According to r²SCAN, BaNi3Ge2 (space group C2/m) has an electric field gradient Vzz at Ba of -10.9 ×10²¹ V/m², an EFG asymmetry parameter η at the Ba site of 0.38, an unsigned quadrupole coupling constant (QCC) of Ba of 62.0 MHz and a highest pure quadrupole resonance frequency of barium of 31.7 MHz. At the r2SCAN+U level, RhNiF6 (space group Fm-3m) shows an electric field gradient Vzz at F of 23.1 ×10²¹ V/m² and an EFG asymmetry parameter η at the F site of 0.00.